First-principles data

compound	symmetry	theory	result
LiGaO2	Pna21	r²SCAN	volume of the unit cell (16 atoms) 171.5 Å³
FeRh2Al3 intermetallic	#123	MACE-MPA-0 (machine-learned potential)	volume of the unit cell (Z = 1) 77.33 Å³; volume per atom 12.89 Å³
La2Ni2O5	C2/c	r2SCAN+U	volume of the unit cell 458.3 Å³; number of atoms in the cell 36; volume per atom 12.73 Å³
potassium manganese copper fluoride (K3MnCu2F9)	#123	PBE+U	volume of the unit cell (15 atoms) 213.3 Å³
cobalt tin tungsten oxide (CoSnWO6)	#60	r2SCAN+U+rVV10	volume of the unit cell (36 atoms) 397.1 Å³
YThO2N	Ibca	r²SCAN	volume of the unit cell 1327 Å³; number of atoms in the cell 80
calcium gallium aluminum germanide (Ca2Ga3Al4Ge)	#115	r²SCAN	volume of the unit cell 203.3 Å³; number of formula units Z 1
yttrium scandium gallium selenide (Y3ScGa2Se6)	#8	r²SCAN	volume of the unit cell (Z = 2) 582.9 Å³
cubic perovskite BaZrO3	-	rigid-ion Morse (force field)	volume of the unit cell 73.89 Å³; number of atoms in the cell 5
Pt3Ge2Si2	C2/m	PET-OMAD-S (machine-learned potential)	volume of the unit cell 229.2 Å³; number of formula units Z 2
GdNi4P2	P42/mnm	r2SCAN+rVV10	volume of the unit cell 178.4 Å³; number of formula units Z 2; volume per atom 12.74 Å³
lithium zinc oxide (Li2Zn3O4)	#25	HSE06	volume of the unit cell 99.00 Å³; number of atoms in the cell 9